When hole-type charge carriers in orthorhombic Sr2SnS4 (Ama2) is calculated with HSE06+SOC, the maximum power factor per unit relaxation time (PF/τ) at 300 K is 12 ×10¹⁰ W/(m K² s), the maximum power factor per unit relaxation time (PF/τ) at 600 K is 19 ×10¹⁰ W/(m K² s) and the maximum power factor per unit relaxation time (PF/τ) at 900 K is 23 ×10¹⁰ W/(m K² s).
When n-type carriers in layered monoclinic GeS2 is calculated with HSE06 hybrid DFT, the maximum power factor per unit relaxation time (PF/τ) at 300 K is 7.7 ×10¹⁰ W/(m K² s), the maximum power factor per unit relaxation time (PF/τ) at 600 K is 11 ×10¹⁰ W/(m K² s) and the maximum power factor per unit relaxation time (PF/τ) at 900 K is 13 ×10¹⁰ W/(m K² s).
We ran HSE06+SOC on hole-type charge carriers in monoclinic InGaTe3 (Cc) and found that its max. power factor/τ (Seebeck magnitude ≥ 100 μV/K, T = 300 K) is 3.2 ×10¹⁰ W/(m K² s) and its max. power factor/τ (Seebeck magnitude ≥ 100 μV/K, T = 600 K) is 14 ×10¹⁰ W/(m K² s).
When n-type carriers in trigonal Nd2O2Se (P-3m1) is calculated with r2SCAN+SOC, the maximum power factor per unit relaxation time (PF/τ) at 300 K is 6.5 ×10¹⁰ W/(m K² s), the maximum power factor per unit relaxation time (PF/τ) at 600 K is 17 ×10¹⁰ W/(m K² s) and the maximum power factor per unit relaxation time (PF/τ) at 900 K is 30 ×10¹⁰ W/(m K² s).
When electrons in SrCa5S6 (C2/m) is calculated with r2SCAN+SOC, the maximum power factor per unit relaxation time (PF/τ) at 300 K is 11 ×10¹⁰ W/(m K² s), the maximum power factor per unit relaxation time (PF/τ) at 600 K is 30 ×10¹⁰ W/(m K² s) and the maximum power factor per unit relaxation time (PF/τ) at 900 K is 50 ×10¹⁰ W/(m K² s).